| formula | symmetry | functional | result |
|---|---|---|---|
| orthorhombic beryllium silicon nitride | - | r2SCAN+rVV10 | cell volume V (16 atoms) 132.8 Å³ |
| NaSbF6 (sodium hexafluoroantimonate) | #225 | AM05 | conventional cell volume 597.9 Å³; number of atoms in the cell 32 |
| CrBiS2 (chromium bismuth sulfide) | #12 | HSE06 hybrid DFT | volume of the conventional unit cell 174.1 Å³; number of atoms in the cell 8; volume per atom 21.76 Å³ |
| Al2AsSb | #25 | SevenNet-0+D3(BJ) (machine-learned potential) | conventional cell volume 307.6 Å³; number of atoms in the cell 12 |
| chalcopyrite ZnGeP2 | I-42d | DFT (PBEsol) | cell volume V (Z = 4) 315.3 Å³ |
| KLaHf2Se6 (potassium lanthanum hafnium selenide) | #123 | DFT (PBE) | unit-cell volume 281.2 Å³; number of formula units Z 1 |
| CdPbTe2 (cadmium lead telluride) | #123 | WC | unit cell volume (Z = 1) 121.1 Å³ |
| intermetallic AuZn2Ag | #123 | DFT (PBEsol) | volume of the conventional unit cell (Z = 1) 60.98 Å³ |
| Fr2RbH3 (francium rubidium hydride) | #139 | r2SCAN meta-GGA | cell volume V (Z = 2) 385.2 Å³ |
| CuPN2 | I-42d | r2SCAN+rVV10 | cell volume V 151.7 Å³; number of atoms in the cell 16 |
| Ti3S3SeTe2 | P31m | rev-vdW-DF2 | unit cell volume 202.6 Å³; number of atoms in the cell 9; volume per atom 22.51 Å³ |
| Co4P4Se3S | R3 | DFT (PBEsol) | unit-cell volume (hexagonal axes, 36 atoms) 493.6 Å³; volume per atom 13.71 Å³ |